First-principles data

NdZnSbO [P4/nmm] by DFT (LDA) -> cell volume V (8 atoms) 153.1 Å³
Sr6SnPbO2 [Fm-3m] by DFT-PBE -> cell volume V (Z = 4) 1122 Å³
Sr2CoH6 [Fm-3m] by SevenNet-l3i5 (machine-learned potential) -> cell volume V 417.0 Å³, number of formula units Z 4
La2Ni3 [R-3m] by DFT-r2SCAN -> cell volume V (hexagonal axes, Z = 3) 340.7 Å³
Cu2SnSe2S [Cmc2_1] by DFT-PBEsol -> cell volume V 519.8 Å³, number of formula units Z 4
RuRh2Co2Al5 [P2/m] by PET-OMat-S (machine-learned potential) -> cell volume V (10 atoms) 127.8 Å³
BaSn2Ge2 [I4/mmm] by DFT-PBEsol -> cell volume V 276.2 Å³, number of formula units Z 2
Ca4ZnO5 [R-3m] by DFT-r2SCAN -> cell volume V (hexagonal axes) 384.9 Å³, number of atoms in the cell 30
Na2O [P4_2/mnm] by DFT (LDA) -> cell volume V 93.72 Å³, number of formula units Z 2, volume per atom 15.62 Å³
Zr3B4 [Immm] by DFT-r2SCAN -> cell volume V 169.9 Å³, number of formula units Z 2
β-Sn3N4 by PET-OMat-S (machine-learned potential) -> cell volume V 239.9 Å³, number of formula units Z 2
La2Co4SiGeN2 [Amm2] by DFT-r2SCAN -> cell volume V 285.9 Å³, number of atoms in the cell 20, volume per atom 14.30 Å³
LiBeP [P4/nmm] by DFT-PBEsol -> cell volume V (Z = 2) 76.52 Å³, volume per atom 12.75 Å³
BiPd [Cmc2_1] by PET-OMAD-S (machine-learned potential) -> cell volume V (32 atoms) 667.4 Å³
D022 NbAl3 [I4/mmm] by PET-OMAD-S (machine-learned potential) -> cell volume V 125.2 Å³, number of atoms in the cell 8
PbU2O4F4 [C2/m] by r2SCAN+rVV10 -> cell volume V (Z = 4) 686.4 Å³
CoAs6Te2 [P-62m] by PET-OMat-S (machine-learned potential) -> cell volume V 195.5 Å³, number of formula units Z 1
MgAuZn [Cmcm] by DFT-r2SCAN -> cell volume V (12 atoms) 210.1 Å³, volume per atom 17.51 Å³
KSrHgSb [F-43m] by DFT-r2SCAN -> cell volume V 532.0 Å³, number of atoms in the cell 16
Sc2TeSe3 [Cm] by DFT-r2SCAN -> cell volume V 278.3 Å³, number of atoms in the cell 12
K3BAsP [Cc] by MACE-MPA-0 (machine-learned potential) -> cell volume V 722.1 Å³, number of atoms in the cell 24
NaSnBi [P6_3mc] by DFT-r2SCAN -> cell volume V 200.0 Å³, number of formula units Z 2
B2 RuZr [Pm-3m] by rev-vdW-DF2 -> cell volume V 34.75 Å³, number of atoms in the cell 2
Sr3FeO5 [P-1] by r2SCAN+U -> cell volume V 537.5 Å³, number of atoms in the cell 36, volume per atom 14.93 Å³